HSE06+D3 run on cubic La3Sc5O12 (Ia-3d) finished: conventional cell volume (Z = 8) = 2210 Å³
LDA run on BaNiZnBr6 (P312) finished: conventional cell volume = 254.1 Å³, number of formula units Z = 1
r²SCAN run on SrZn3Ti4O12 (Im-3) finished: conventional cell volume (40 atoms) = 416.8 Å³
PET-OMAD-S (machine-learned potential) run on tetragonal YLu2Au3 (P4/mmm) finished: conventional cell volume (Z = 1) = 129.5 Å³
rev-vdW-DF2 run on MoN (I4/mmm) finished: conventional cell volume = 92.47 Å³, number of formula units Z = 4
r²SCAN run on orthorhombic CaPtO3 (Cmcm) finished: conventional cell volume = 230.2 Å³, number of atoms in the cell = 20
GGA-PBEsol run on orthorhombic LaCo2Si2 (Fmmm) (remark: doubtful: it relaxed to a cell whose proportions differ from the given one's by over 8%) finished: conventional cell volume (Z = 4) = 311.6 Å³
GGA-PBEsol run on monoclinic Cd2Cu2S3Se (Cm) finished: conventional cell volume (16 atoms) = 340.2 Å³